Compound, Symmetry, System, Functional, Remark, Result, observed
CuAgAl2S3Te, Cm, -, DFT-HSE06, -, electron effective mass 0.23 m_e, -
K3ZnNi2F9, P4/mmm, -, DFT-HSE06, -, calculated least direct gap 6.30 eV, -
K2Ag(CO3)2, C2/m, -, DFT-r2SCAN, -, bulk modulus 32 GPa, -
Sc2SeS2, Immm, -, "AMSET (r2SCAN's bands fitted to HSE06's, with spin-orbit coupling)", -, share of polar phonons in the pure crystal's scattering of holes at 300 K 98 %; ratio of the best axis's peak power factor with holes at 300 K by AMSET to the worst axis's at that doping 3.3; peak power factor with holes at 300 K by AMSET along the best axis 30.6 μW/(cm K²); conductivity with 10¹⁹ holes per cm³ at 300 K by AMSET 155 S/cm; mobility with 10¹⁹ holes per cm³ at 300 K by AMSET 97 cm²/(V s), -
Mg2PdIn2(001) surface, I4/mmm, -, DFT-r2SCAN, -, work function 4.2 eV, -
Ca4GdO(BO3)3, Cm, -, DFT-HSE06, -, electronic permittivity 2.92; refractive index 1.71; birefringence 0.034; reflectance below the gap 0.069; electronic polarisability 21.0 Å³ per formula unit, "size of the birefringence 0.033 (single crystal, at 1064 nm)"
TaBeGa(001) surface, C2/m, -, DFT-r2SCAN, -, work function 4.8 eV, -
Sc2TeSe2, Immm, free carriers (electrons), r2SCAN + SOC, "The undoped crystal's own electrons and holes change the coefficient by 10 μV/K or more up to 10¹⁹ per cm³ at 900 K, and the second set's often at heavier doping and lower temperature too. Those values hang on the gap, and on giving electrons and holes the same relaxation time. r2SCAN usually makes a gap too narrow. HSE06 gives these bands a gap of 1.16 eV", Seebeck coefficient at 300 K (doping 1e+18 per cm³) -525 μV/K; Seebeck coefficient at 300 K (doping 1e+19 per cm³) -332 μV/K; Seebeck coefficient at 300 K (doping 1e+20 per cm³) -168 μV/K; Seebeck coefficient at 300 K (doping 1e+21 per cm³) -50 μV/K, -
Y2AgSn3, Fmmm, -, DFT-r2SCAN, -, states at Fermi level with spin-orbit coupling 0.38 per eV per atom, -
RhPt3, I4/mmm, "Au(Rh), 1 of 8 replaced", DFT-HSE06, -, density of states within about 0.4 eV of the Fermi level 1.199 states/eV per atom, -
SrSi2O5, Cmce, -, DFT-r2SCAN, -, specific heat at 300 K 0.587 J/(g K), -
SrCa(O2)2, C2, hole-type charge carriers, HSE06 + SOC, -, highest power factor over relaxation time (300 K) 7.5 ×10¹⁰ W/(m K² s); highest power factor over relaxation time (600 K) 24 ×10¹⁰ W/(m K² s); highest power factor over relaxation time (900 K) 34 ×10¹⁰ W/(m K² s), -